Simulation summary

Br4LuNa (#13) | r2SCAN+rVV10 | total spin moment: 0.00 μB/formula unit
C3FeKN3 (#166) | r2SCAN | total magnetic moment: 0.00 μB/formula unit
Cu13Al2SnS16 (I-42m) | OFR2 | total spin moment per formula unit: 0.00 μB
Cr3GeTa2 (#194) | r2SCAN | magnetic moment: 0.00 μB per formula unit
Mg2Ni2Nb2O9 (P-3c1) | PBE+U | total magnetic moment: 0.00 μB per formula unit
6H-perovskite Ba3CaO9Ru2 | r2SCAN | total spin moment: 0.00 μB/formula unit
H6LaRu (#13) | r2SCAN | net moment per formula unit: 0.00 μB
CuFe (#123) | r2SCAN | total magnetic moment: 2.9 μB per formula unit
CaLuMn4Si4 (#123) | r2SCAN | total spin moment: 0.00 μB per formula unit
AlCu2GaMg2 (#40) | r2SCAN | total spin moment per formula unit: 0.00 μB
CoRu2Sc3Sn3 (#189) | r2SCAN | total spin moment per formula unit: 1.02 μB
B6Co12Nd (#166) | r2SCAN (remark: 4f moments left out) | total magnetic moment: 9.60 μB per formula unit
NiSe5Y2Zn (#1) | r2SCAN+rVV10 | total spin moment per formula unit: 0.16 μB
AcCuO6S (#149) | r2SCANh (remark: another spin order may be lower) | total magnetic moment per formula unit: 2.00 μB
KScTe2 (#166) | r2SCAN+rVV10 | total magnetic moment per formula unit: 0.00 μ_B
MnPtS4 (#12) | r2SCAN+rVV10 | magnetic moment: 0.00 μB/formula unit